When YFe2Al10 intermetallic (space group Cmcm, #63) is calculated with PBEsol, the density is 3.94 g/cm³ and the states at Fermi level is 0.32 per eV per atom.
When Ta3Ir3Ge2C (space group P63/mcm) is calculated with r²SCAN, the density is 16.20 g/cm³, the energy above competing phases is 323 meV/atom, the cohesive energy is 7.09 eV/atom and the states at Fermi level is 0.55 per eV per atom.
When PdS2Cl6 (space group C2/m, #12) is calculated with r²SCAN+rVV10, the density is 2.74 g/cm³, the energy above competing phases is 69 meV/atom and the cohesive energy is 2.43 eV/atom.
As measured, BeTe (F-43m) has a cohesive energy of 661 kJ/mol (heats of formation). As measured, BeTe (zincblende, F-43m) has a density of 5.09 g/cm³ (calculated density). When wurtzite BeTe (space group P63mc) is calculated with r²SCAN, the density is 5.01 g/cm³, the energy above competing phases is 6 meV/atom and the cohesive energy is 3.49 eV/atom.
We ran r²SCAN on NaMg2CdIn2 intermetallic (space group P4/mmm, #123) and found that its density is 4.94 g/cm³, its energy above competing phases is 21 meV/atom, its cohesive energy is 1.88 eV/atom and its states at Fermi level is 0.36 per eV per atom.
We ran r²SCAN+rVV10 on barium bismuth antimonide (BaBiSb) (space group P21/m, #11) and found that its density is 7.14 g/cm³, its energy above competing phases is -6 meV/atom, its cohesive energy is 3.39 eV/atom and its states at Fermi level is 0.12 per eV per atom.
We ran r²SCAN+rVV10 on Co3Ni2Cu (space group P-3m1) and found that its density is 9.29 g/cm³, its cohesive energy is 4.80 eV/atom and its states at Fermi level is 0.81 per eV per atom.
When tungsten manganese boride (WMn2B2) (space group Cmmm, #65) is calculated with r²SCAN, the density is 10.70 g/cm³, the energy above competing phases is 59 meV/atom, the cohesive energy is 5.71 eV/atom and the states at Fermi level is 0.44 per eV per atom.
We ran r²SCAN on HoAuIn intermetallic (space group P-62m, #189) and found that its density is 11.80 g/cm³, its energy above competing phases is -64 meV/atom and its states at Fermi level is 0.32 per eV per atom.
When ErPdB4 (space group Pmma) is calculated with r²SCAN, the density is 8.10 g/cm³ and the states at Fermi level is 0.205 per eV per atom.
We ran PBEsol on SiTiN2 (space group P4/nmm, #129) and found that its density is 4.927 g/cm³, its mean distance to the nearest neighbour is 1.887 Å, its lattice constant a is 2.897 Å, its lattice constant c is 8.349 Å and its mean distance from the Si site to its 6 nearest neighbours is 1.986 Å.
When CeAc2O4S (space group R-3m) is calculated with r²SCAN+U, the density is 7.66 g/cm³ and the energy above competing phases is 61 meV/atom.
When Bi2O2S (space group Pnnm, #58) is calculated with r²SCAN+D4, the density is 9.03 g/cm³ and the energy above competing phases is -38 meV/atom.
When GaAsO3 (space group P-31c, #163) is calculated with r²SCAN+rVV10, the density is 4.90 g/cm³, the energy above competing phases is 28 meV/atom and the cohesive energy is 4.62 eV/atom.
We ran r²SCAN on BaSrMg2S4 (space group Cm) and found that its density is 3.31 g/cm³, its energy above competing phases is 51 meV/atom and its cohesive energy is 4.39 eV/atom.
When GaTcI4Cl3 (space group P21/m, #11) is calculated with r²SCAN+rVV10, the density is 4.52 g/cm³, the energy above competing phases is 47 meV/atom and the cohesive energy is 2.83 eV/atom.